PBEsol+DMFT gives NbTi2Si2C5 in P3m1 an electronic specific-heat coefficient γ of 10.64 mJ/(mol K²).
r2SCAN+rVV10 predicts that amorphous As5S50Te45 (remark: a learned potential made the glass) has a phonon entropy at 300 K of 4.99 k_B per atom and a ZPE of 28.8 meV/atom.
DFT-r2SCAN gives rhombohedral ZnMnN in R3m an E_above_hull of 132 meV/atom, an E_coh of 3.42 eV per atom, a Fermi-level density of states of 0.37 per eV per atom, an unenhanced Sommerfeld coefficient γ of 2.64 mJ/(mol K²) and a crystal density of 6.29 g/cm³.
DFT-r2SCAN gives orthorhombic K3Au5Pb in Imma an E_above_hull of 0.0 meV/atom, an E_coh of 2.86 eV per atom, a Fermi-level density of states of 0.20 per eV per atom, an unenhanced Sommerfeld coefficient γ of 4.14 mJ/(mol K²), a crystal density of 9.12 g/cm³ and a spin-orbit-corrected formation energy per atom of -0.357 eV per atom.
PBEsol+DMFT gives CrRhPt4 in Cm an electronic specific-heat coefficient γ of 45.624 mJ/(mol K²).
DFT-r2SCAN predicts that ScMgPd in I4mm has an E_above_hull of 49 meV/atom, an E_coh of 3.85 eV per atom, a Fermi-level density of states of 0.35 per eV per atom, an unenhanced Sommerfeld coefficient γ of 2.43 mJ/(mol K²) and a crystal density of 5.12 g/cm³.
DFT-r2SCAN gives trigonal YMgPt2Ge2 in P-3m1 an E_above_hull of 18 meV/atom, an E_coh of 5.08 eV per atom, a Fermi-level density of states of 0.38 per eV per atom, an unenhanced Sommerfeld coefficient γ of 5.34 mJ/(mol K²), a crystal density of 9.85 g/cm³ and a spin-orbit-corrected formation energy per atom of -0.909 eV per atom.
r2SCAN+rVV10 predicts that monoclinic Sn4SiAs6 in Cc has an E_above_hull of 99 meV/atom, an E_coh of 3.37 eV per atom, a Fermi-level density of states of 0.06 per eV per atom, an unenhanced Sommerfeld coefficient γ of 1.6 mJ/(mol K²), a crystal density of 5.44 g/cm³ and a spin-orbit-corrected formation energy per atom of 0.005 eV per atom.